cubic AlMg22La6 (#225) by r²SCAN -> number of electrons outside the atoms per formula unit 1.01
tetragonal Ba5Si2Te (#140) by r²SCAN -> number of electrons outside the atoms per formula unit 0.08
cubic CdCoDy4 (#216) by r²SCAN -> number of electrons outside the atoms per formula unit 0.06
hexagonal Mo2Sc3Si3 (#193) by r²SCAN -> number of electrons outside the atoms per formula unit 0.18